Simulation summary

Y3P2Te in P-3m1, #164, spin-orbit: if heavy by the bands' velocities (r2SCAN, with PBEsol's spin-orbit correction) → plasma energy in r2SCAN 3.39 eV